monoclinic MoAu₅ (P2/m), (001) in-plane biaxial strain of -0.8% by PBEsol => distance from Mo to its farthest first-shell neighbor 2.915 angstrom, relative change in the (001) interplanar spacing 1.291 %